Formula & Space group & Theory & Remark & Highest-frequency Γ mode without LO–TO splitting [cm⁻¹] \\
\hline
ordered Ta$_{0.5}$Nb$_{0.5}$SbO$_5$ & Amm2 & r2SCAN+D3(BJ) & without LO-TO splitting & 988 \\
SrIn$_2$O$_4$ (strontium indate) & Pnma & r2SCAN meta-GGA & without LO-TO splitting & 604 \\